{"formula": "CoCu3", "sg": "Fm-3m", "xc": "DFT-PBE", "volume of the conventional unit cell (Z = 4) [Å³]": 188.8}
{"formula": "orthorhombic CaPdRuSiGe", "sg": "C222_1", "xc": "SCAN", "unit cell volume (Z = 4) [Å³]": 345.2}
{"formula": "K2C3O7", "sg": "C2", "xc": "DFT (r2SCAN)", "unit cell volume (24 atoms) [Å³]": 371.5, "volume per atom [Å³]": 15.48}
{"formula": "orthorhombic Hf4PtAu2Si", "sg": "Amm2", "xc": "DFT (r2SCAN)", "volume of the conventional unit cell (Z = 2) [Å³]": 304.0}
{"formula": "tetragonal LaZr2Zn", "sg": "P4/mmm", "xc": "r2SCAN+D3(BJ)-ATM", "unit-cell volume [Å³]": 91.38, "number of formula units Z": 1}
{"formula": "orthorhombic hafnium disilicide", "sg": "Fddd", "xc": "PET-MAD-S 1.6 (machine-learned potential)", "cell volume (24 atoms) [Å³]": 383.8}
{"formula": "monoclinic Mg3Zn5O8", "sg": "Pm", "xc": "DFT-PBE", "unit cell volume [Å³]": 196.4, "number of formula units Z": 1}
{"formula": "rock-salt LaSe", "sg": "Fm-3m", "xc": "DFT-PBEsol", "unit cell volume (8 atoms) [Å³]": 218.1}
{"formula": "perovskite strontium tin oxide", "sg": "Pnma", "xc": "SevenNet-l3i5 (machine-learned potential)", "unit cell volume [Å³]": 275.6, "number of formula units Z": 4, "volume per atom [Å³]": 13.78}
{"formula": "PbTe2", "sg": "I4/mcm", "xc": "r2SCAN+rVV10", "unit cell volume (Z = 4) [Å³]": 396.4, "volume per atom [Å³]": 33.03}
{"formula": "monoclinic AuAl2S3I", "sg": "Cm", "xc": "hybrid DFT (HSE06)", "volume of the conventional unit cell (14 atoms) [Å³]": 340.1}
{"formula": "Ti2MnIr2CuAl2", "sg": "P-4m2", "xc": "DFT (r2SCAN)", "conventional cell volume [Å³]": 108.6, "number of atoms in the cell": 8, "volume per atom [Å³]": 13.58}
{"formula": "cubic manganese ditelluride", "sg": "Fd-3m", "xc": "DFT-PBE", "conventional cell volume [Å³]": 1303, "number of atoms in the cell": 48}
{"formula": "KCo2O4", "sg": "P21/m", "xc": "r2SCAN+U", "unit cell volume (Z = 2) [Å³]": 171.9}
{"formula": "3C-SiC", "sg": "F-43m", "xc": "PBE+D3(BJ)", "unit cell volume (8 atoms) [Å³]": 82.16}
{"formula": "tetragonal ordered MnGe0.5Sn0.5", "sg": "P4/mmm", "xc": "DFT (LDA)", "remark": "not the ground state; doubtful: it relaxed to a cell whose proportions differ from the given one's by over 8%", "volume of the unit cell [Å³]": 53.41, "number of atoms in the cell": 4}
{"formula": "IrPb", "sg": "P63/mmc", "xc": "rev-vdW-DF2", "unit-cell volume [Å³]": 88.22, "number of atoms in the cell": 4, "volume per atom [Å³]": 22.05}
{"formula": "orthorhombic lithium metatantalate", "sg": "Amm2", "xc": "SevenNet-l3i5 (machine-learned potential)", "unit cell volume (Z = 2) [Å³]": 125.8}
{"formula": "tetragonal Fe2Pt3", "sg": "I4/mmm", "xc": "DFT-PBE", "conventional cell volume [Å³]": 143.1, "number of formula units Z": 2}
{"formula": "cubic MgMnZn4", "sg": "F-43m", "xc": "DFT (r2SCAN)", "unit cell volume (24 atoms) [Å³]": 363.4, "volume per atom [Å³]": 15.14}
{"formula": "rhombohedral HgGa4Sb4Te", "sg": "R3m", "xc": "HISS", "cell volume V (hexagonal axes) [Å³]": 883.1, "number of atoms in the cell": 30, "volume per atom [Å³]": 29.44}
{"formula": "SrIrCuGa", "sg": "R3m", "xc": "DFT (r2SCAN)", "unit cell volume (hexagonal axes, 12 atoms) [Å³]": 256.6}
{"formula": "triclinic CuNiRu2O6", "sg": "P-1", "xc": "r2SCAN+U", "cell volume V (20 atoms) [Å³]": 209.2}
{"formula": "orthorhombic K2Bi2Ti3O10", "sg": "Aea2", "xc": "r2SCAN+rVV10", "cell volume (Z = 4) [Å³]": 895.6}